{"compound": "cubic Y4Zn3In", "space_group": "#229", "method": "r2SCAN", "enthalpy of formation [eV per atom]": -0.43}
{"compound": "orthorhombic WCoFe6", "space_group": "#69", "method": "PET-OMat-S (machine-learned potential)", "remark": "without LO-TO splitting", "highest phonon wavenumber at q = 0 (without LO–TO splitting) [cm-1]": 247}
{"compound": "orthorhombic SrZn2O3", "space_group": "#71", "method": "PBEsol", "frequency of the lowest Γ-point optical mode (negative values denote imaginary frequencies) [cm-1]": 88.89}
{"compound": "cubic MgO", "space_group": "#225", "system": "p-type carriers", "method": "r2SCAN + spin-orbit coupling", "S (900 K, doping 1e+18 cm⁻³) [μV/K]": 854, "S (900 K, doping 1e+19 cm⁻³) [μV/K]": 656, "S (900 K, doping 1e+20 cm⁻³) [μV/K]": 458, "S (900 K, doping 1e+21 cm⁻³) [μV/K]": 264}
{"compound": "tetragonal La2MgInN", "space_group": "#123", "method": "r2SCAN", "mean Bader basin volume V_Bader of La [Å³]": 23.9, "mean Bader basin volume V_Bader of Mg [Å³]": 9.1, "mean Bader basin volume V_Bader of In [Å³]": 44.9, "mean Bader basin volume V_Bader of N [Å³]": 18.5}
{"compound": "monoclinic Sn4Hg2S3Te3", "space_group": "#6", "method": "PBEsol", "orientationally averaged effective hole mass (harmonic average) [m_e]": 0.350}
{"compound": "Mg5Hg3", "space_group": "P63/mcm", "method": "r2SCAN", "phonon-limited resistivity at 300 K along the most conductive direction (r2SCAN) [μΩ cm]": 12.48, "r2SCAN electrical resistivity anisotropy ratio (max/min)": 1.16, "phonon-limited resistivity at 77 K from the Ziman formula (r2SCAN) [μΩ cm]": 2.68, "phonon-limited temperature coefficient of resistivity α (r2SCAN, 300 K) [% per K]": 0.351, "Drude mean free time of electrons at 300 K from the r2SCAN functional [fs]": 12.3, "intraband plasma energy at the r2SCAN level [eV]": 5.37}
{"compound": "monoclinic Tl4Si5O12", "space_group": "#15", "method": "r2SCAN + spin-orbit coupling", "spin-orbit-induced spin splitting in the valence band [meV]": 0.00, "VB spin-splitting coefficient α [eV Å]": 0.00, "spin splitting of the conduction band [meV]": 0.00, "SOC-induced spin-splitting parameter α (conduction band) [eV Å]": 0.00}
{"compound": "monoclinic Ni(CH3O2N2)2·2H2O", "space_group": "#15", "method": "r2SCAN+U+rVV10", "Vzz(Ni) [×10²¹ V/m²]": -3.39, "Ni-site field-gradient asymmetry parameter": 0.76, "magnitude of the Ni quadrupole coupling constant [MHz]": 13.3, "frequency of the uppermost Ni NQR line [MHz]": 7.24, "Vzz(C) [×10²¹ V/m²]": 2.79, "C-site field-gradient asymmetry parameter": 0.13}
{"compound": "Ca2RhSb2", "space_group": "C2/m", "method": "r2SCAN+rVV10", "mean imaginary dielectric constant ε₂ due to interband transitions at wavelengths of 800 to 2500 nm": 19}
{"compound": "monoclinic Ni2CoS6", "space_group": "#12", "method": "r2SCAN+rVV10", "interband part of Im ε(ω) at a photon energy of 0.5 eV": 13, "interband part of Im ε(ω) at a photon energy of 0.75 eV": 15, "interband part of Im ε(ω) at a photon energy of 1 eV": 19, "interband part of Im ε(ω) at a photon energy of 1.25 eV": 24, "interband part of Im ε(ω) at a photon energy of 1.5 eV": 19, "interband part of Im ε(ω) at a photon energy of 2 eV": 18}
{"compound": "rhombohedral Lu2In2GaN5", "space_group": "#166", "method": "PBE0", "calculated smallest valence-to-conduction band gap at the same k-point [eV]": 3.075}
{"compound": "orthorhombic ZrAgAu", "space_group": "#44", "method": "r2SCAN", "enthalpy of formation [eV per atom]": -0.36}
{"compound": "tetragonal NbPt9Al2", "space_group": "#123", "method": "r2SCAN", "magnitude of the Al quadrupole coupling constant [MHz]": 0.377, "frequency of the uppermost Al NQR line [MHz]": 0.113}
{"compound": "HgIr2S4", "space_group": "Fd-3m", "method": "r2SCAN", "single-axis rms displacement u_rms (Hg, 298 K) [Å]": 0.105, "single-axis rms displacement u_rms (Ir, 298 K) [Å]": 0.060, "single-axis rms displacement u_rms (S, 298 K) [Å]": 0.071}
{"compound": "amorphous Al50Si30Y20 oxide", "method": "r2SCAN+rVV10", "remark": "a learned potential made the glass", "mass density [g/cm3]": 3.28}